DFT results

r²SCAN gives LaIrPdSn2 in P4/nmm a V$_{zz}$ at the La nucleus of 1.58 ×10²¹ V/m², a (V$_{xx}$ − V$_{yy}$)/V$_{zz}$ at the La site of 0.00, an unsigned quadrupole coupling constant (QCC) of La of 7.88 MHz, a frequency of the uppermost La NQR line of 1.69 MHz, a V$_{zz}$ at the Pd nucleus of -2.35 ×10²¹ V/m² and a (V$_{xx}$ − V$_{yy}$)/V$_{zz}$ at the Pd site of 0.00.